First-principles data

Pna2_1 CdP2(110)/Pca2_1 HfO2(210) | r²SCAN+rVV10 with HSE06 band edges | VBO (CdP2 − HfO2) 3.18 eV | CBO (CdP2 − HfO2) -0.75 eV
carlfriesite (CaTe3O8) | r2SCAN | position of the strongest infrared absorption band 586 cm⁻¹ | integrated IR intensity (strongest peak) 1326 km/mol | total integrated IR intensity 11332 km/mol | highest infrared-active longitudinal optical mode frequency 762 cm⁻¹
PtSi3As2 (space group P1) | r2SCAN (remark: signs depend on the cell's orientation) | piezo constant e31 -0.05 C m⁻² | piezo constant e32 -0.01 C m⁻² | piezo constant e33 0.16 C m⁻² | piezo constant e34 -0.24 C m⁻² | piezo constant e35 0.12 C m⁻² | piezo constant e36 0.06 C m⁻²
SrAuScTe3 (space group Cmcm) | r²SCAN+rVV10 | mean Bader charge on strontium atoms 1.49 e | mean Bader charge on gold atoms -0.46 e | mean Bader charge on scandium atoms 1.71 e | mean Bader charge on tellurium atoms -0.91 e
K4SiO4 (space group P2_1/c) | r2SCAN (remark: without LO-TO splitting) | highest phonon wavenumber at q = 0 (without LO–TO splitting) 898 cm⁻¹
SmPd2Ga2 (space group I4/mmm) | r2SCAN | spectral width of the hyperbolic regime 0.00 eV | average imaginary part of the interband relative permittivity (800–2500 nm) 36
LaCu2AlS4 (space group P3_121) | r²SCAN+rVV10 | E_form -1.3 eV/atom
Hg6SeTe5 (space group P-4m2) | WC | V/N 34 Å3/atom
Rb4CdP2 (space group R-3m) | r2SCAN | lowest zone-center optical phonon frequency (negative if imaginary) 37.87 cm⁻¹
ordered Cd0.75Zn0.25S0.75Se0.25 (space group R3m), cell parameters taken from Pb3ZnS3Se | r2SCAN | calculated lowest direct band-gap energy E_dir 0.627 eV
CaLa2MoO6 (space group P2_1/c) | r²SCAN+U | mean Bader charge on calcium atoms 1.55 e | mean Bader charge on lanthanum atoms 2.13 e | mean Bader charge on molybdenum atoms 2.32 e | mean Bader charge on oxygen atoms -1.35 e
Sr4Hf3IrO12 (space group P-1) | r2SCAN | V/N 13 Å3/atom